Computed values

Fe$_2$Ni$_5$ (C2/c) / DFT (r2SCAN) / C46 -9.1 GPa
Ba$_2$MnSi$_2$O$_7$ (C2/c) / r²SCAN+U / C44 26.0 GPa / C55 35.5 GPa / C66 26.7 GPa / C15 -23.8 GPa / C25 3.2 GPa / C35 -15.4 GPa
ThPb$_3$ (Pm$\bar{3}$m) / DFT (r2SCAN) / C11 72.2 GPa / C12 59.8 GPa / C44 25.6 GPa
TbCuS$_2$ (P2$_1$/c) / DFT (r2SCAN) / C46 -4.5 GPa